DFT results

DFT-HSE06 predicts that orthorhombic PtKRbS2 (space group Imm2) has a theoretical direct band gap of 3.09 eV, a theoretical electronic band gap E_g with SOC included of 2.42 eV and a theoretical smallest direct gap including spin–orbit coupling (SOC) of 3.01 eV.

r²SCAN+rVV10 predicts that monoclinic ordered InI0.75Br0.25 (space group P2/c) has an energy above the convex hull of 35 meV atom⁻¹, an atomization energy per atom of 2.59 eV per atom, a ρ of 5.30 g/cm3 and a ΔH_f (incl. SOC) of -0.527 eV per atom.

DFT-r2SCAN predicts that tetragonal ordered LaCu2Ga0.5Al1.5 (space group P-4m2) has a real part of the relative permittivity at 633 nm of -2.2 and an imaginary part of the dielectric function at 633 nm of 13.

r²SCAN + spin-orbit coupling gives Ni2RhAu (space group P4/mmm) a magnetocrystalline anisotropy K of 0.53 MJ/m³, a magnetic anisotropy energy (MAE) of 0.058 meV per magnetic atom, a magnetocrystalline anisotropy field μ₀H_A of 2.4 T, a magnetic hardness parameter √(K/(μ₀M_s²)) of 1.46, a theoretical maximum energy product of 62 kJ/m³ and a spin magnetization of 0.56 T.

DFT-r2SCAN gives Y2RhZn (space group P21/m) a formation energy per atom of -0.64 eV per atom.

DFT-HSE06 predicts that a Cl_O center in WO glass (atomic ratio W:O = 25:75) (arithmetic mean over sites) (remark: this method failed its lab check; a learned potential made the glass) has an E(+/0) - E_VBM of 3.28 eV and an E_CBM - E(+/0) of 0.48 eV.

DFT-PBEsol gives GdAgOSe (space group P4/nmm) (+3% biaxial strain in the (001) plane) a lattice constant a of 4.065 Å, a cell length c of 8.867 Å, a ρ of 8.160 g/cm3, a mean NN distance of 2.515 Å, a distance from selenium to the closest atom in its first coordination shell of 2.734 Å and a longest Se–neighbour distance in the first coordination sphere of 2.734 Å.

DFT-HSE06 predicts that the O 1s core level of tetragonal ordered BaZr0.25Ti0.75O3 (space group I4mm) has a binding energy with respect to the top of the valence band of 526.30 eV.

DFT-r2SCAN gives orthorhombic Sn3TiSb5 (space group Pmmm) a formation energy per atom of -0.08 eV per atom.

r²SCAN+rVV10 predicts that orthorhombic InLaPbTe3 (space group Imm2) has a volume of 35.2 Å³/atom.

DFT-r2SCAN gives orthorhombic AuPd2Sc (space group Pmmn) a ħω_p of 4.59 eV, a √⟨v_F²⟩ of 5.86 ×10⁵ m/s, a resistivity–mean free path product (ρλ) of 14.4 ×10⁻¹⁶ Ω m², a plasma frequency along the direction where it is lowest of 4.06 eV, a maximum Drude plasma frequency of 5.48 eV and a resistivity scaling figure of merit ρλ for the best axis of 10.7 ×10⁻¹⁶ Ω m².

HISS gives FeGa (space group Pm-3m) (remark: doubtful: the run may have ended in a false, metastable or unconverged electronic or spin state) a magnetic moment per atom of 1.24 Bohr magnetons per atom.

DFT-PBEsol gives hexagonal AlFe3Y2 (space group P63/mmc) a magnetic moment per atom of 0.65 Bohr magnetons per atom.

DFT-r2SCAN gives orthorhombic Zn5Rb2As4 (space group Cmcm) a K_0 of 51 GPa.

r²SCAN+rVV10 gives hexagonal YN5H27B3 (space group P63) a m_e* in the ab plane of 10 m0 and a c-axis electron effective mass of 4.0 m0.

DFT-r2SCAN predicts that orthorhombic NbTi2N3 (space group Immm) has an Im ε_inter at ħω = 0.5 eV of 129, an Im ε_inter at ħω = 0.75 eV of 52, an Im ε_inter at ħω = 1 eV of 21, an Im ε_inter at ħω = 1.25 eV of 12, an Im ε_inter at ħω = 1.5 eV of 8.1 and an Im ε_inter at ħω = 2 eV of 3.8.